## triclinic BiSbSe4 (P-1)
HSE06+D3 results
lattice constant a: 5.995 Å
lattice constant b: 8.148 Å
lattice constant c: 8.405 Å
density: 6.166 g/cm³
mean distance to the nearest neighbour: 2.533 Å

## orthorhombic Nb2Co2GeGa (Pmc2_1)
DFT-r2SCAN results
formation energy: -0.35 eV per atom

## AgCu2I4 (P-42m)
r²SCAN+SOC results
density of states within about 0.2 eV of the Fermi level: 0.669 states/eV per atom

## tetragonal GaPt2Fe(100) slab (I4/mmm), 7.8 Å slab
DFT-PBEsol results
net magnetic moment: 0.85 μB per atom

## Y2(SO4)3 (R-3c), electrons
r²SCAN with spin–orbit coupling results
remark: The electrons are so heavy that they may hop rather than move in bands, which the calculation assumes
Seebeck coefficient at 900 K (doping 1e+18 per cm³): -862 μV/K
Seebeck coefficient at 900 K (doping 1e+19 per cm³): -664 μV/K
Seebeck coefficient at 900 K (doping 1e+20 per cm³): -466 μV/K
Seebeck coefficient at 900 K (doping 1e+21 per cm³): -270 μV/K

## SrPt4B4 (I4/m)
DFT-r2SCAN results
field gradient Vzz (Sr): 3.73 ×10²¹ V/m²
field gradient's asymmetry (Sr): 0.00
quadrupole coupling size (Sr): 27.5 MHz
highest NQR line (Sr): 4.59 MHz
field gradient Vzz (B): -1.10 ×10²¹ V/m²
field gradient's asymmetry (B): 0.78

## triclinic ZrInTbS5 (P-1)
r²SCAN+rVV10 results
formation energy: -1.58 eV per atom

## orthorhombic Al4AuNiY2 (Amm2)
DFT-r2SCAN results
colour CIELAB (L*): 79
colour CIELAB (a*): 1
colour CIELAB (b*): 4
colour CIELAB (C*): 4